Calculated properties

Si3C2Sn (space group P3m1), -0.75% biaxial strain in the (0001) plane by HSE06 => volume 15.0 Å^3/atom
Ti₄Sr₃BaO₁₂ (space group Pmm2), (010) face by r²SCAN => surface energy 1.16 J/m²
Ge→Sn substitution at the TiGe₂(010)/Ge(001) junction interface, incorporated dose: 1.24x10^14 at/cm2 by r²SCAN (remark: the Fermi level reaches a band edge; an idealized interface; this method failed its lab check) => n-type SBH 0.34 eV, SBH for holes 0.01 eV
R-3 CaSnO3(01-12) on Amm2 KNbO3(100), fit 2 by r2SCAN+rVV10 with HSE06 band edges => valence band step from the substrate to the film -0.458 eV, conduction band step from the substrate to the film 1.05 eV
BiTlP₂S₆ (space group P2₁) by r²SCAN => refractive index n for polarisation along θ = 57° from z, φ = 180° from x 2.523, refractive index for light polarized along the b axis 2.575, refractive index n for polarisation along θ = 33° from z, φ = 0° from x 2.597
Ba3Te4O11 (space group P-1) by r²SCAN => pressure coefficient of the band gap dE_g/dP -59.6 meV/GPa, calculated band gap volume deformation potential 1.93 eV, calculated dE_g^dir/d ln V 1.54 eV, bulk modulus B 32.4 GPa
NbNa₇P₄ (space group Pmn2₁) by r²SCAN => V_zz at the Nb nucleus 0.81 ×10²¹ V/m², η_Q(Nb) 0.36, Nb quadrupolar coupling magnitude 6.24 MHz, maximum niobium nuclear quadrupole resonance (NQR) frequency 1.03 MHz
HfTiAs2Te2 (space group Imm2) by r²SCAN => density of states at the Fermi energy 0.12 per eV per atom
RbHTeOF4 (space group C2/c) by r²SCAN => total (electronic + ionic) dielectric constant 5.7
AlIr₃Pr₂ (space group R-3m), (01-12) face by r²SCAN => vacuum work function 3.37 eV
C₁₂H₁₂CdI₂N₂ (space group C2/c) by r2SCAN+rVV10 => volume 12.2 Å^3/atom
a-CaO-Al₂O₃-SiO₂ (37.1 mol% SiO₂ and 19.8 mol% Al₂O₃, balance CaO) by r2SCAN+rVV10 (remark: a learned potential made the glass) => harmonic heat capacity at 100 K 0.283 J g⁻¹ K⁻¹, harmonic heat capacity at 150 K 0.440 J g⁻¹ K⁻¹, harmonic heat capacity at 200 K 0.566 J g⁻¹ K⁻¹, harmonic heat capacity at 250 K 0.666 J g⁻¹ K⁻¹, harmonic heat capacity at 300 K 0.746 J g⁻¹ K⁻¹, harmonic heat capacity at 400 K 0.858 J g⁻¹ K⁻¹
InAuF₆ (space group P4₁2₁2) by r2SCAN with spin–orbit coupling => SOC-induced valence-band spin splitting 3 meV, conduction-band spin splitting 7 meV
NiCaO₃ (space group P6₃mc) by r2SCAN+U (remark: elastically unstable) => mass density 4.34 g cm⁻³
YPS4 (space group I41/acd), As on S's site, site 32g at 0.09 0.11 0.0 by DD-RSH-CAM => transition level (3+/1+) above E_v 0.50 eV, transition level (3+/1+) below E_c 3.25 eV, transition level (1+/1-) above E_v 2.02 eV, transition level (1+/1-) below E_c 1.73 eV
Cu₃SbSe₃ (space group Pnma) by HSE06+D3 => formation energy -0.22 eV/atom [observed: formation enthalpy -164 kJ/mol (298 K, EMF)]